## Zr₂N in I4₁/amd, +4.5% (001) biaxial strain, out-of-plane dimension fixed
HSEsol results
lowest q = 0 optical phonon frequency ν_opt (minus sign if imaginary): 158.0 cm⁻¹

## GaB₂As₂Sb in I4̄m2
DFT-LDA results
lowest q = 0 optical phonon frequency ν_opt (minus sign if imaginary): 86.56 cm⁻¹